parkerite (Ni<sub>3</sub>Bi<sub>2</sub>S<sub>2</sub>) | PBE | cell volume V: 525.0 Å³ | number of atoms in the cell: 28 | volume per atom: 18.75 Å³
Ba1 Li2 Se2 (space group P-3m1) | r2SCAN | cell volume V: 128.4 Å³ | number of formula units Z: 1
PtNi4Si10 (space group Immm) | r2SCAN | cell volume V (30 atoms): 409.0 Å³
Ca1 Ga1 Pd1 Zn2 (space group Imm2) | r2SCAN | cell volume V (Z = 2): 187.5 Å³
Ge11 Si2 Sn3 (space group Pm) | PBEsol | cell volume V: 392.2 Å³ | number of formula units Z: 1 | volume per atom: 24.51 Å³
ordered SnSe<sub>0.5</sub>S<sub>1.5</sub> (space group R-3m) | PBEsol | cell volume V (hexagonal axes): 862.9 Å³ | number of atoms in the cell: 36
H1 Sb1 Si1 (space group R3m) | r2SCAN+rVV10 | cell volume V (hexagonal axes): 208.2 Å³ | number of formula units Z: 3
K2HgSiS4 (space group I-42m) | HSE06 | cell volume V: 451.8 Å³ | number of atoms in the cell: 16
Mn1 Ru1 Zn4 (space group P4/mmm) | HSE06 (remark: doubtful: the cell isn't fully relaxed) | cell volume V (Z = 1): 87.87 Å³
Cd1 Cs2 Se8 Sn3 (space group P2<sub>1</sub>2<sub>1</sub>2<sub>1</sub>) | vdW-DF-cx | cell volume V: 1830 Å³ | number of formula units Z: 4
In1 O5 V2 (space group Pmmn) | PBE+U | cell volume V: 205.8 Å³ | number of formula units Z: 2
CsCl-type LiPd (space group Pm-3m) | r2SCAN | cell volume V (2 atoms): 25.92 Å³
Ge1 Pd7 (space group Fm-3m) | r2SCAN | cell volume V: 475.5 Å³ | number of atoms in the cell: 32
C1 Si1 Sn1 Ti1 (space group P3m1) | PBE | cell volume V (8 atoms): 146.2 Å³ | volume per atom: 18.28 Å³
Pt6Cu2Zn (space group Fmmm) | HISS | cell volume V: 509.5 Å³ | number of atoms in the cell: 36
Ag1 Au3 Sn1 (space group C2/c) | HSE06 | cell volume V (20 atoms): 373.1 Å³ | volume per atom: 18.66 Å³
B1 Ga1 N1 Sb1 (space group P-6m2) | r2SCAN+D4 | cell volume V: 76.14 Å³ | number of atoms in the cell: 4 | volume per atom: 19.04 Å³
Co6 Ge2 Si4 Zr1 (space group P3m1) | LDA | cell volume V (Z = 1): 152.8 Å³
Nb1 Pt6 V1 (space group P4/mmm) | r2SCAN | cell volume V (8 atoms): 122.7 Å³
CoTiF8 (space group Imm2) | r2SCAN+U | cell volume V: 237.2 Å³ | number of atoms in the cell: 20
Se4 Sn1 Zr1 (space group P-3m1) | HSE06 | cell volume V (6 atoms): 172.4 Å³ | volume per atom: 28.73 Å³
YZrAu2Ge2 (space group P3m1) | PBEsol | cell volume V: 115.2 Å³ | number of formula units Z: 1 | volume per atom: 19.20 Å³
Au2 Cd1 Ge1 Te4 (space group Amm2) | BEEF-vdW | cell volume V: 542.3 Å³ | number of atoms in the cell: 16
As2 Pt1 Zn1 (space group R3m) | PW91 | cell volume V (hexagonal axes, 12 atoms): 276.2 Å³
Hg1 S2 Zr1 (space group R-3m) | r2SCAN+rVV10 | cell volume V (hexagonal axes, Z = 3): 296.0 Å³
LaAgGa2In (space group F222) | PBEsol | cell volume V: 423.7 Å³ | number of atoms in the cell: 20
Mo (space group Fm-3m) | PBE | cell volume V (4 atoms): 64.03 Å³
Li2 Sc2 Se3 Te1 (space group C2) | PBEsol | cell volume V (16 atoms): 437.6 Å³
palladium(IV) oxide (space group Pnnm) | r2SCAN+rVV10 | cell volume V: 465.4 Å³ | number of atoms in the cell: 42
3R-CuLaO<sub>2</sub> | optB88-vdW | cell volume V (hexagonal axes, Z = 3): 222.4 Å³
Ca2 K3 Np1 O6 (space group C2/m) | r2SCAN+U | cell volume V (Z = 2): 385.0 Å³
Bi4 O12 Zr3 (space group I4/mmm) | r2SCAN+D3(BJ) | cell volume V (Z = 2): 536.4 Å³ | volume per atom: 14.11 Å³